Calculated properties

Bi5InSr8 in I-4 was studied in r²SCAN+rVV10, where its field gradient Vzz (In) equals 2.75 ×10²¹ V/m², its field gradient's asymmetry (In) equals 0.00, its quadrupole coupling size (In) equals 51.3 MHz and its highest NQR line (In) equals 8.55 MHz.